{"formula": "MoSi", "sg": "Cmcm", "xc": "r²SCAN", "states at the Fermi level [per eV per atom]": 0.41}
{"formula": "Fr4NaHg3F12", "sg": "Im-3m", "xc": "r²SCAN", "states at the Fermi level [per eV per atom]": 0.28}
{"formula": "Hf4RhPd", "sg": "Cmmm", "xc": "r²SCAN", "states at the Fermi level [per eV per atom]": 0.59}
{"formula": "La4Rh2Pd", "sg": "I-42d", "xc": "r²SCAN", "states at the Fermi level [per eV per atom]": 0.21}
{"formula": "V5Te8", "sg": "P-3m1", "xc": "r2SCAN+rVV10", "states at the Fermi level [per eV per atom]": 0.68}
{"formula": "Sc5Zr", "sg": "P-62m", "xc": "r²SCAN", "states at the Fermi level [per eV per atom]": 1.02}
{"formula": "Mn6AlP4", "sg": "P-6m2", "xc": "r²SCAN", "states at the Fermi level [per eV per atom]": 0.45}
{"formula": "ScNi12Sn3", "sg": "P4/mmm", "xc": "r²SCAN", "states at the Fermi level [per eV per atom]": 0.58}
{"formula": "CrU2N3", "sg": "Immm", "xc": "r²SCAN", "states at the Fermi level [per eV per atom]": 0.69}
{"formula": "ScTiCu4Al2", "sg": "P4/mmm", "xc": "r²SCAN", "states at the Fermi level [per eV per atom]": 0.25}
{"formula": "Sc4Pt3", "sg": "R-3m", "xc": "r²SCAN", "states at the Fermi level [per eV per atom]": 0.48}
{"formula": "La2Mg12Ag5", "sg": "R-3m", "xc": "r²SCAN", "states at the Fermi level [per eV per atom]": 0.53}
{"formula": "ScPdGa2", "sg": "Cmcm", "xc": "r²SCAN", "states at the Fermi level [per eV per atom]": 0.40}
{"formula": "La4GaSeS2", "sg": "P2/m", "xc": "r2SCAN+rVV10", "states at the Fermi level [per eV per atom]": 0.50}
{"formula": "NbV5Mo4", "sg": "P4/mmm", "xc": "r²SCAN", "states at the Fermi level [per eV per atom]": 0.90}
{"formula": "Y2Ir3Al9", "sg": "C2/c", "xc": "r²SCAN", "states at the Fermi level [per eV per atom]": 0.30}
{"formula": "C14 Laves phase SmRu2", "xc": "r²SCAN", "states at the Fermi level [per eV per atom]": 0.97}
{"formula": "Sc3Pt4Al4", "sg": "Immm", "xc": "r²SCAN", "states at the Fermi level [per eV per atom]": 0.59}
{"formula": "La2Au2Ga", "sg": "P4/mbm", "xc": "r²SCAN", "states at the Fermi level [per eV per atom]": 0.65}
{"formula": "FeNi14Sb", "sg": "P4/mmm", "xc": "r²SCAN", "states at the Fermi level [per eV per atom]": 1.21}
{"formula": "TiCuGa", "sg": "Immm", "xc": "r²SCAN", "states at the Fermi level [per eV per atom]": 0.56}
{"formula": "Ti5Zn2", "sg": "C2/m", "xc": "r²SCAN", "states at the Fermi level [per eV per atom]": 0.83}
{"formula": "CdBi2", "sg": "C2/m", "xc": "r2SCAN+rVV10", "states at the Fermi level [per eV per atom]": 0.49}
{"formula": "BiAuSe", "sg": "P3m1", "xc": "r2SCAN+rVV10", "states at the Fermi level [per eV per atom]": 0.28}
{"formula": "Ba2AlSn2", "sg": "Ibam", "xc": "r²SCAN", "states at the Fermi level [per eV per atom]": 0.51}
{"formula": "Ta3Nb13", "sg": "Amm2", "xc": "r²SCAN", "states at the Fermi level [per eV per atom]": 1.35}
{"formula": "Sr4NiGa3", "sg": "Pmm2", "xc": "r²SCAN", "states at the Fermi level [per eV per atom]": 0.76}
{"formula": "Ca2FeNi3As4", "sg": "P-4m2", "xc": "r²SCAN", "states at the Fermi level [per eV per atom]": 0.48}
{"formula": "CuSbS", "sg": "Pnma", "xc": "r²SCAN", "states at the Fermi level [per eV per atom]": 0.015}
{"formula": "Cr5Se8", "sg": "P-3m1", "xc": "r²SCAN", "states at the Fermi level [per eV per atom]": 0.28}
{"formula": "Y3Zn3Al8", "sg": "Immm", "xc": "r²SCAN", "states at the Fermi level [per eV per atom]": 0.31}
{"formula": "Ba4Ga3Si20 clathrate", "xc": "r²SCAN", "states at the Fermi level [per eV per atom]": 0.59}